Y(0001) on Sc2O3(110) (bixbyite structure) was studied in r2SCAN+rVV10 (remark: this method failed a lab check: a work of adhesion's change between two substrates), where its work of separation equals 1.73 J/m^2, its Wad (capped at 2γ_metal) equals 1.73 J/m^2 and its equilibrium contact angle equals 64 °.
Ni3Al9Si (P6_3/mmc) was studied in r2SCAN, where its principal component of the electric field gradient at the silicon site equals -2.53 ×10²¹ V/m² and its EFG asymmetry parameter η at the Si site equals 0.00.
RbCa(CO3)2 (C2/c) was studied in r2SCAN, where its μ_0M_s equals 0.081 T and its spin polarization at the Fermi level equals -100 %.
Within r2SCAN+rVV10, melt-quenched amorphous Se68Sb25Ge7 (remark: a learned potential made the glass; its conductivities tend to be high) is found to have a minimum thermal conductivity at 300 K (Cahill-Pohl model) of 0.26 W/mK, a κ_min (Cahill-Pohl, high-T limit) of 0.26 W/mK, a longitudinal acoustic (LA) sound velocity vLA of 2.22 km/s and a transverse speed of sound of 1.18 km/s.
Ni5Pt4Cu (C2/m) was studied in r2SCAN, where its bulk resistivity times mean free path along the axis where the product is largest equals 11.4 ×10⁻¹⁶ Ω m² and its degree of spin polarization of the current equals 48 %.
YZrIn2 (P4/mmm) was studied in r2SCAN, where its ε1 at 633 nm equals 3.8 and its imaginary part of the relative permittivity at 633 nm equals 19.
Pb2In(PO4)(P2O7) (P2_1/c) was studied in r2SCAN, where its hole effective mass at 19° from the a axis equals 8.9 m_e, its hole effective mass along the b axis equals 11 m_e and its m* of holes at 19° from the normal to (001) equals 26 m_e.
Ca4Bi2O9 (P-3c1) was studied in r2SCAN, where its self-trapping energy EST for electrons equals 0.33 eV, its depth of the electron polaron state below the conduction band minimum equals 1.26 eV and its electron self-trapping energy at a metal or metalloid site equals 0.33 eV.
AgSnAsSe3 (P2_1/m) was studied in r2SCAN+rVV10 shifted to the HSE06 gap, where its calculated absorption onset energy minus bandgap equals 0.20 eV, its direct absorption onset at α = 10 μm⁻¹ equals 1.48 eV, its α_direct at λ = 589 nm equals 54 per μm and its maximum theoretical PV efficiency for a 0.5-micrometer-thick absorber (direct absorption only) equals 23.6 %.
Within r2SCAN, Sr2PdGa2 (C2/m) is found to have a cell volume per atom of 26.2 Å3/atom.
Within r2SCAN+rVV10, melt-quenched amorphous ZrO2-La2O3-SiO2-TiO2 (29.9 mol% SiO2, 14.9 mol% La2O3 and 13.8 mol% TiO2, balance ZrO2) (remark: a learned potential made the glass; this method failed its lab check; its conductivities tend to be low) is found to have a thermal conductivity at 100 K from Allen-Feldman theory of 0.396 W/mK, a thermal conductivity at 150 K from Allen-Feldman theory of 0.543 W/mK, a thermal conductivity at 200 K from Allen-Feldman theory of 0.648 W/mK, a thermal conductivity at 250 K from Allen-Feldman theory of 0.722 W/mK, a thermal conductivity at 400 K from Allen-Feldman theory of 0.842 W/mK and a thermal conductivity at 500 K from Allen-Feldman theory of 0.880 W/mK.
Within r2SCAN, the (S_P + Vac_In) complex in ZB indium phosphide (remark: S_P–v_In can rearrange into a lower defect; v_In can rearrange into a lower defect) is found to have a complex binding energy (positive means attraction) for (S_P–Vac_In)^0 from S_P^+ + Vac_In^- of 0.90 eV, a complex binding energy (positive means attraction) for (S_P–Vac_In)^- from S_P^+ + Vac_In^2- of 1.13 eV and a complex binding energy (positive means attraction) for (S_P–Vac_In)^2- from S_P^+ + Vac_In^3- of 1.35 eV.